Simulation summary

- LaIn2SnTe4 (space group P2/m): r2SCAN+rVV10 cell volume (Z = 1) 266.5 Å³, volume per atom 33.31 Å³
- SnF4 (space group C2/c): HSE06+D3 cell volume 224.5 Å³, number of atoms in the cell 20